First-principles data

trigonal HgB2C8As8 (P-3m1, #164) by rev-vdW-DF2 → volume of the conventional unit cell (Z = 1) 493.2 Å³
tetragonal Ru-Pt-Ni-Al compound Ru2PtNiAl4 (P4mm, #99) by TM → volume of the conventional unit cell (8 atoms) 104.7 Å³